* RuScBiO6 (P-31c): r2SCAN meta-GGA (remark: metallic, and in good metals electrons carry most of the heat) K/G 1.70, longitudinal wave speed c_L 5.72 km s⁻¹, transverse acoustic velocity 3.29 km s⁻¹, average sound velocity 3.65 km s⁻¹, Debye temperature θ_D 468 K, κ_L,min 1.3 W m⁻¹ K⁻¹
* SnCeMg (I4/mmm), ε_biax = +1% in the (100) plane: r2SCAN meta-GGA mean atomic volume 28.5 Å³/atom
* ordered inverse spinel MnMg2O4: HSE06 hybrid DFT calculated direct band gap 4.29 eV
* CoLuO2 (R-3m): r²SCAN+U electron DOS effective mass 1.4 m0, effective conduction band density of states (300 K) 4.1e+19 cm⁻³, energy of the next same-spin conduction band above the lowest conduction band 0.35 eV, effective mass of holes 1.0 m0, valence-band density-of-states effective mass 3.3 m0, N_v at room temperature 1.5e+20 cm⁻³
* LuTa0.35Nb0.65O4 (C2/c), random solid solution: HSE06 hybrid DFT calculated band gap including spin-orbit coupling 5.23 eV, calculated direct band gap 5.38 eV, calculated E_g bowing factor 0.71 eV
* BiNaGe2Cl8 (P-1): r²SCAN+rVV10 distance between the nearest germanium and chlorine atoms 2.31 angstrom, distance between the nearest bismuth and chlorine atoms 2.71 angstrom, distance between the nearest sodium and chlorine atoms 2.75 angstrom
* ordered Cu3Ge0.5Si0.5 (P4/mmm): r2SCAN meta-GGA average QTAIM charge of Cu 0.02 e, average QTAIM charge of Ge -0.12 e, average QTAIM charge of Si 0.02 e
* In6Rh4Nb3Sc3 (Amm2): r2SCAN meta-GGA D(E) averaged from about 0.4 eV below to about 0.4 eV above E_F 0.533 states/eV per atom